## orthorhombic CaAgPO4 in No. 63
AFQMC on cohesion (with the RPA's size correction) results
cohesive energy from auxiliary-field quantum Monte Carlo: 5.164 eV/atom
correlation share of E_coh: 36 %